Simulation summary

NbAl5 (No. 38)
functional: PET-OMAD-S (machine-learned potential)
atomic volume: 16 Å³/atom